## Co3AgCu4 (space group Pmm2, #25)
LDA results
remark: doubtful: it includes the strain energy of another functional's geometry
formation energy from the elements: 0.21 eV atom⁻¹

## Ag2HgSiTeS3 (space group Cm, #8)
r2SCAN+rVV10 results
calculated direct band gap: 0.75 eV
calculated band-gap energy (incl. SOC): 0.53 eV

## Tl2Cu(SeO4)2·6H2O (space group P21/c)
r2SCAN+U results
convex hull distance ΔE_hull: 0.0 meV/atom
calculated density: 4.05 g/cm^3
formation energy per atom including spin-orbit coupling: -1.016 eV atom⁻¹
expt.: density = 3.94 g/cm³ (monoclinic, single crystal)

## MgScGaO4 (space group Imma, #74), praseodymium substituting for scandium (PrSc)
r2SCAN with HSE06 band edges results
zero-phonon line for electron capture in charge state +1: 4.02 eV
structural relaxation energy after a defect of charge +1 captures an electron: 0.83 eV
mean phonon energy of the q → q − 1 electron-capture transition with q = +1: 61 meV
Huang–Rhys factor S (lower bound, electron capture, q = +1): 13.6
classical nonradiative multiphonon (NMP) barrier for electron capture in charge state +1: 3.04 eV
luminescence peak if a centre of charge +1 captures an electron radiatively: 3.18 eV

## HfTi7N4 (space group Imm2, #44), (010) surface, t_film = 6.9 Å
HSE06 results
electronic DOS in a window of about ±0.2 eV centered on the Fermi energy: 0.418 states/eV per atom

## Hg2Cd2ZnTe5 (space group I-4m2)
r2SCAN and r2SCAN+rVV10 results
wavenumber of the highest-lying longitudinal polar phonon: 181 cm-1

## Ag6Mo10O33 (space group P-1, #2), carbon substituting for oxygen (CO), 2i position, fractional coordinates 0.19, 0.18, 0.52
r2SCAN with HSE06 band edges results
zero-phonon line (ZPL) for hole capture at q = +1: 1.63 eV
structural relaxation energy after a defect of charge +1 captures a hole: 0.76 eV
average phonon energy ⟨ħω⟩ for hole trapping at a defect of charge +1: 80 meV
classical barrier ΔEb for non-radiative hole capture in the +1 charge state: 0.25 eV
PL band maximum ħω_max for radiative capture of a VBM hole in charge state +1: 0.87 eV
300 K emission peak width (FWHM) for capture of a VBM hole by the +1 charge state: 0.61 eV

## 8H perovskite NaBa4Ru3O12
r²SCAN results
remark: without LO-TO splitting
highest phonon wavenumber at q = 0 (without LO–TO splitting): 781 cm-1

## Hf2AlB6, (10-10) film, about 9 Å thick ({11-20} on the underlying hexagonal axes), with Nb for the outermost Hf
r²SCAN results
E_vac − EF: 4.83 eV

## Y2I2Cl (space group C2/m, #12), hafnium substituting for yttrium (HfY) (next to 1 Cl), substituted fraction x = 1/12
HSE06+D3(BJ) results
calculated widest band gap in the vicinity of the Fermi level: 0.989 eV
calculated E_gap (HOMO-LUMO): 0.989 eV
total spin moment per cell: 1 μB
largest single-site spin moment (m_max): 0.406 μB

## ZrMo2O8 (space group C2/c)
HSE06 results
calculated VBM–CBM gap: 4.36 eV

## RbMnAtO6 (space group P312)
r²SCAN results
principal EFG component Vzz at the Rb site: -6.66 ×10²¹ V/m²
ηQ(Rb): 0.00
Rb quadrupolar coupling magnitude: 21.5 MHz
highest Rb NQR frequency: 10.7 MHz
principal EFG component Vzz at the Mn site: 0.94 ×10²¹ V/m²
ηQ(Mn): 0.05

## Na2ZnPt2O6 (space group C2/m), at 300 K
r²SCAN results
median group velocity vg of the heat carriers in the most thermally resistive direction: 1.7 km/s
median phonon lifetime (heat-carrying modes, minimum-κ direction): 15 ps

## Mg2GeTe4 (space group Pnma, #62)
r2SCAN+rVV10 results
formation energy from the elements: -0.59 eV atom⁻¹

## RbK2P (space group Fm-3m)
LDA results
harmonic average of the effective mass of holes over crystal directions: 0.954 m_0
G_VRH: 11.34 GPa
Hill Young's modulus EH: 28.64 GPa
second-order elastic constant C11: 28.53 GPa
second-order elastic constant C12: 15.92 GPa

## HfIr (space group P4/mmm, #123)
optB88-vdW results
lowest optical-branch frequency at the BZ center (negative for an imaginary mode): 122.3 cm-1

## CuMg2GaSe4 (space group I-42m, #121), gallium vacancy defect (VGa)
HSE06 results
remark: further charges may be stable
triple acceptor level (2-/3-) above Ev: 1.72 eV
triple acceptor level (2-/3-) below Ec: 0.49 eV

## Li4P2S6 (space group P-3m1), As on S's site, site 6i at 0.23 0.77 0.24
HSE06 results
triple donor level (3+/2+) above Ev: 0.33 eV
triple donor level (3+/2+) below Ec: 3.39 eV
double donor level (2+/+) above Ev: 0.41 eV
double donor level (2+/+) below Ec: 3.31 eV
donor level (+/0) above Ev: 1.39 eV
donor ionization energy (+/0): 2.33 eV

## LiTaOsSi (space group F-43m)
PET-OMat-S+D3(BJ) (machine-learned potential) results
volume: 13.6 A^3/atom

## Fe2Rh3Pt2 (space group Cmmm, #65)
r²SCAN results
ε2^inter(0.5 eV): 173
ε2^inter(0.75 eV): 105
ε2^inter(1 eV): 75
ε2^inter(1.25 eV): 51
ε2^inter(1.5 eV): 41
ε2^inter(2 eV): 30

## MnFeNi10 (space group C2/m, #12)
MEAM (force field) results
remark: without LO-TO splitting
highest phonon wavenumber at q = 0 (without LO–TO splitting): 312 cm-1

## MgZnSe2 (space group Cm, #8), (30-1) surface, terminated by MgZnSe2 over MgZnSe2, from the bulk band edges
HSE06 results
surface IP: 6.61 eV

## double perovskite Ca2FeWO6
r2SCAN+U results
energy separation to the next valence band of the same spin: 0.00 eV

## MnRh2S4 (space group Fd-3m, #227)
r²SCAN results
remark: without LO-TO splitting
highest phonon wavenumber at q = 0 (without LO–TO splitting): 375 cm-1

## CaAu4In2 (space group I4/mmm, #139), ε_biax = -3% in the (100) plane, all other strains zero
r²SCAN results
⟨dNN⟩: 2.794 angstrom
minimum first-shell distance around Au: 2.754 angstrom
longest Au–X distance (X = first-shell neighbor): 2.985 angstrom

## CuV3O8 (space group P-1, #2), (001) surface, terminated by O over O and V, from the bulk band edges
r²SCAN results
surface IP: 7.35 eV

## SrYRh4 (space group F-43m, #216)
r²SCAN results
L* value: 84
a* coordinate in CIELAB color space: 5
CIE 1976 b* coordinate: 11
C*: 12

## Na7Al3O8 (space group P-1, #2), electron carriers
r2SCAN + spin-orbit coupling results
Seebeck coefficient at 600 K and a carrier concentration of 1e+18 cm⁻³: -478 μV/K
Seebeck coefficient at 600 K and a carrier concentration of 1e+19 cm⁻³: -282 μV/K
Seebeck coefficient at 600 K and a carrier concentration of 1e+20 cm⁻³: -114 μV/K

## NaGaGe (space group P63/mmc)
r²SCAN results
elastic shear modulus: 25.3 GPa
modulus of elasticity in tension: 61.7 GPa
Poisson's coefficient ν: 0.22
calculated density: 3.91 g/cm^3
modulus of hydrostatic compression: 27.8 GPa
universal anisotropy index A^U: 4.7

## Ba3Ca2Au3 (space group Cmcm, #63)
r²SCAN results
mean Bader charge on barium atoms: 1.03 e
mean Bader charge on calcium atoms: 1.22 e
mean Bader charge on gold atoms: -1.84 e

## β-gallium(III) oxide (space group C2/m, #12), gold substituting for gallium (AuGa), 4i position, fractional coordinates 0.34, 0, 0.19
r2SCAN with HSE06 band edges results
double donor level (2+/+) above Ev: 1.45 eV
double donor level (2+/+) below Ec: 2.73 eV
donor level (+/0) above Ev: 2.26 eV
donor ionization energy (+/0): 1.92 eV
acceptor ionization energy (0/-): 3.27 eV
acceptor level (0/-) below Ec: 0.91 eV

## Mn2SeTe (space group Pmmn, #59), (001) biaxial strain, ε = +3%
PBEsol results
remark: not the ground state
volume: 20.5 A^3/atom